DFT results

Formula & Theory & Remark & Alloy formation energy referenced to the Fm3̄m phases of palladium and gold [meV per atom] \\
\hline
L10 PdAu & r²SCAN & doubtful: it includes the strain energy of another functional's geometry & -97.94 \\